r²SCAN gives the (110) tetragonal YAgSe2 surface (P-42_1m, #113) (outermost layer half a layer of Ag, subsurface Se) a tensile surface stress averaged over directions of -0.1 N/m.
r²SCAN predicts that the (001) monoclinic LaSiP3 surface (P2_1/c, #14) (outermost layer P, subsurface Si) has a tensile surface stress averaged over directions of 0.4 N/m.
r²SCAN gives the (010) orthorhombic Ag2CdSiSe2S2 surface (Fmm2, #42) (outermost layer half a layer of Ag, subsurface Se) a tensile surface stress averaged over directions of 0.5 N/m.
r²SCAN gives the (011) orthorhombic Ru7IrO16 surface (Immm, #71) (outermost layer half a layer of RuO2, subsurface O, Ru, O, RuO2, O, Ru, O and IrO2) a tensile surface stress averaged over directions of 0.4 N/m.
r²SCAN predicts that the (101) surface of Ba2Si (Pnma) (ending in BaSi over Ba) has a tensile surface stress averaged over directions of 0.3 N/m.
r²SCAN gives a (110) slab of cubic magnesium (Mg) (Im-3m, #229) (outermost layer Mg, subsurface Mg) a tensile surface stress averaged over directions of 1.2 N/m.
r²SCAN gives the (10-10) hexagonal CaPdPb surface (P-62m, #189) (outermost layer half a layer of CaPdPb, subsurface Pb) a tensile surface stress averaged over directions of 0.4 N/m.
r²SCAN predicts that the (011) surface of TaW (Imma) (ending in Ta over W) has a tensile surface stress averaged over directions of 3.8 N/m.